Computed values

Calculations on Mg5PdAg4 (#123) with r2SCAN yield a maximum phonon energy of 35 meV. Calculations on Ta3Nb3Ir2 (R32) with MACE-MPA-0 (machine-learned potential) yield a minimum optical phonon frequency ω_min at the Γ point (imaginary modes negative) of 73.44 cm^-1. Calculations on Cu6InSn (P-6m2) with PBEsol yield a volume of 13.7 Å³/atom. Calculations on Ba6Ti5S15F (#20) with r2SCAN yield an effective mass of electrons along the crystallographic b axis of 2.3 m_0, an effective electron mass in the c direction of 3.6 m_0 and a m_e* along a of 6.8 m_0.